Computed values

Ag2CoAl3 (P4/mmm, no. 123) (lattice parameters set to Ir2CoAl3 values) was studied in DFT (PBEsol), where its lowest optical phonon frequency at Γ (imaginary shown as negative) equals 102.6 1/cm. MgPt5P (P4/mmm, no. 123) was studied in DFT (r2SCAN), where its lowest optical phonon frequency at Γ (imaginary shown as negative) equals 68.36 1/cm.